Task: estimate the r²SCAN+rVV10 result for CuSn3As5 (space group Cm).
Answer: unit-cell volume 1376 Å³ and number of formula units Z 6

Q: What does r2SCAN give for CuPt-ordered InGaP2 (space group R3m)?
A: The unit-cell volume (hexagonal axes, 12 atoms) is 275.6 Å³.

Task: estimate the r²SCAN+rVV10 result for Na2MgIn2S5 (space group R3m).
Answer: unit-cell volume (hexagonal axes, Z = 6) 1218 Å³

Task: estimate the SevenNet-l3i5 (machine-learned potential) result for BaSn2O3 (space group Imma) (remark: doubtful: it relaxed to a cell whose proportions differ from the given one's by over 8%).
Answer: unit-cell volume 551.9 Å³ and number of formula units Z 4

Q: What does r²SCAN+rVV10 give for Cs2Sc2HfSe6 (space group C2/m)?
A: The unit-cell volume (22 atoms) is 666.8 Å³.

Q: What does HSE06 give for TaWTi2C4 (space group C2/m)?
A: The unit-cell volume (16 atoms) is 164.1 Å³.

Q: What does MACE-MPA-0 (machine-learned potential) give for rutile GeO2 (space group P42/mnm)?
A: The unit-cell volume is 58.37 Å³, the number of formula units Z is 2 and the volume per atom is 9.728 Å³.

Task: estimate the optB88-vdW result for SiGe (space group P-6m2).
Answer: unit-cell volume (8 atoms) 176.9 Å³